Simulation summary

cubic In2O3, Ga(In)–N(O) center by HSE06 (remark: the host may rearrange around Ga_In–N_O(+4)) -> net spin moment (charge +4) 1 μB
trigonal CoRuNiSi6 (P3m1, #156) by SCAN -> density of states within about 0.2 eV of the Fermi level 0.324 states/eV per atom
cubic GdAu (Pm-3m, #221) by r2SCAN -> shear modulus 31.5 GPa, Young's modulus 84.6 GPa, Poisson ratio 0.34, density 12.4 g/cm³, hydrostatic bulk modulus 89.3 GPa, universal anisotropy index 0.02
γ-MoC (10-10) surface (P-6m2, #187) by r2SCAN -> surface energy 3.10 J/m2
TiRhPt6 (P4/mmm) by r2SCAN -> resistivity times mean free path along worst axis 13.8 ×10⁻¹⁶ Ω m²
CaCu4S3 (Cmcm) by r2SCAN -> nearest neighbours (Cu–S) 2.24 Å, nearest neighbours (Ca–S) 2.91 Å
orthorhombic CuSc2InS4 (Cmcm, #63) by r2SCAN shifted to the HSE06 gap -> refractive index at long wavelengths 3.06, electronic permittivity 9.33, refractive index at 589 nm 3.39, birefringence at long wavelengths 0.065, birefringence at 589 nm 0.331, onset of direct absorption at 1 per μm 1.20 eV
orthorhombic La4NiPt3 (Pmm2, #25) by r2SCAN -> mean Bader charge (La) 1.42 e, mean Bader charge (Ni) -1.04 e, mean Bader charge (Pt) -1.55 e
rhombohedral Al3CrS6 (R3, #146), evaluated at temperature T = 300 K by r2SCAN -> lattice thermal conductivity within one 100 nm grain (a) 5.4 W/(m K), lattice thermal conductivity within one 100 nm grain (b) 5.4 W/(m K), lattice thermal conductivity within one 100 nm grain (c) 3.3 W/(m K)
rhombohedral CuZnTe2 (R3m, #160) by r2SCAN+rVV10 -> states at the Fermi level per eV per atom of its element (Cu 3d) 0.40, states at the Fermi level per eV per atom of its element (Zn 3d) 0.018, states at the Fermi level per eV per atom of its element (Te 5s) 0.009, states at the Fermi level per eV per atom of its element (Te 5p) 0.63
Li2Ga7 (Cm) by r2SCAN -> electron mass (along a) 0.16 m_e, electron mass (along b) 0.31 m_e, electron mass (normal to the ab plane) 0.61 m_e
defect chalcopyrite HgGa2S4, evaluated at temperature T = 300 K by r2SCAN -> median free path (heat carriers) 92 nm, median speed (heat carriers) 2.0 km/s, median lifetime (heat carriers) 51 ps
tetragonal La3W2N6 (I4/mmm, #139) by r2SCAN -> permittivity at 633 nm (ε1) 3.8, permittivity at 633 nm (ε2) 2.7
monoclinic RbSbO2 (C2/c, #15) by r2SCAN -> nearest neighbours (Sb–O) 1.97 Å, nearest neighbours (Rb–O) 2.82 Å
tetragonal CaRh2GaGe (100) surface (P4/nmm, #129), 4.1 Å slab by PBEsol -> density of states within about 0.2 eV of the Fermi level 0.517 states/eV per atom
monoclinic Cd5Hg2STe6 (Cm, #8), under biaxial strain of -1.2% in the (001) plane by PBEsol -> energy relative to the unstrained cell 1.681 meV/atom, mean in-plane stress, positive in tension -0.649 GPa
triclinic Sr2InSe4 (P-1, #2) by r2SCAN+rVV10 -> electron mass (along a) 0.23 m_e, electron mass (at 20° from [01−1]) 6.9 m_e, electron mass (at 5° from [011]) 9.9 m_e
monoclinic Mo4PtGaN2 (P2/m, #10) by r2SCAN -> magnetic moment 0.00 μB/atom
triclinic PdSi3P2 (P1, #1) by r2SCAN+SOC (remark: The undoped crystal's own electrons and holes change the coefficient by 10 μV/K or more up to 10¹⁸ per cm³ at 300 K, up to 10¹⁹ at 600 K and up to 10²⁰ at 900 K, and the second set's often at heavier doping and lower temperature too. Those values, of which some even have their sign reversed, hang on the gap, and on giving electrons and holes the same relaxation time. r2SCAN usually makes a gap too narrow. HSE06 gives these bands a gap of 0.35 eV) -> undoped Seebeck coefficient with scattering by density of states (300 K) -180 μV/K, undoped Seebeck coefficient with scattering by density of states (600 K) -138 μV/K, undoped Seebeck coefficient with scattering by density of states (900 K) -113 μV/K
orthorhombic CsKAs2P (Fmmm, #69) by r2SCAN+rVV10 -> volume 33.7 Å³/atom
tetragonal BaSe3 (100) surface (P-42_1m, #113), top layer Se, then BaSe, from the bulk band edges by r2SCAN+rVV10 -> surface ionization energy 5.63 eV
monoclinic Ca2Zn2Ga (C2/m, #12) by r2SCAN -> elastic constant (C11) 74.8 GPa, elastic constant (C12) 31.3 GPa, elastic constant (C13) 28.5 GPa, elastic constant (C22) 83.4 GPa, elastic constant (C23) 25.2 GPa, elastic constant (C33) 78.8 GPa
orthorhombic KAuO2 (Cmcm, #63) by r2SCAN -> bulk modulus 36 GPa
CuBiS2 (Pnma) by PBEsol -> computed smallest direct gap 0.643 eV [experimental value: band gap 1.65 eV]
cubic Ca3SiO5 (P-43m, #215) by HSE06+BSE -> refractive index at 589 nm with excitons 1.861 [experimental value: Ca3SiO5 (alite): refractive index 1.718 (at 589 nm)]
orthorhombic KO (Cmce, #64) by mBEEF -> median energy of the optical transitions 9.769 eV
tetragonal YAg2Ga2 (I4/mmm, #139), P = 10 GPa by WC -> density of states within about 0.2 eV of the Fermi level 0.514 states/eV per atom
cubic ceria (110)/double perovskite tricalcium tungstate (010) by r2SCAN+rVV10 -> work of separation 1.50 J/m², shortest distance across 2.19 Å, interface dipole -1.43 eV
orthorhombic Ca2YAsSe2 (Immm, #71) by r2SCAN+rVV10 -> shear modulus 43 GPa, Young's modulus 103 GPa
In(101) on Sr-ended SrZrO3(010) (orthorhombic perovskite structure) by r2SCAN+rVV10 -> spacing 2.73 Å
K3FeO3 (C2/m), at 300 K by r2SCAN+U -> frequency below which heat is carried in 100 nm grains (50%) 54 cm-1, frequency below which heat is carried in 100 nm grains (90%) 274 cm-1
monoclinic Na4(O2)F5 (C2/m, #12) by r2SCAN -> formation energy -2.11 eV/atom